K1 S2 Y1 (R3̄m, #166) was studied in r2SCAN+rVV10, where its constant-volume heat capacity at 50 K equals 23.2 J/(mol K), its constant-volume heat capacity at 100 K equals 58.8 J/(mol K), its constant-volume heat capacity at 200 K equals 85.6 J/(mol K), its constant-volume heat capacity at 298 K equals 92.8 J/(mol K), its constant-volume heat capacity at 600 K equals 98.0 J/(mol K) and its constant-volume heat capacity at 1000 K equals 99.2 J/(mol K).